Calculated properties

r2SCAN+U with 3 eV on V gives Ba$_{2}$VO$_{4}$(001) in #139 (on: anion, u: V 3) an adsorption energy of atomic hydrogen on a surface anion of -0.54 eV.

r2SCAN+U gives CuMg$_{2}$V$_{2}$O$_{8}$(101) in #14 an adsorption energy of atomic hydrogen on a surface anion of -1.61 eV.